Simulation summary

When Y3Ru2Ge4 (space group No. 12) is calculated with r2SCAN, the elastic tensor component C46 is 8.6 GPa. We ran r2SCAN on Y2ZrIr4Ge3 (space group P-4m2) and found that its elastic tensor component C11 is 229 GPa, its elastic tensor component C12 is 133 GPa, its elastic tensor component C13 is 129 GPa, its elastic tensor component C33 is 270 GPa, its elastic tensor component C44 is 33.4 GPa and its elastic tensor component C66 is 90.6 GPa.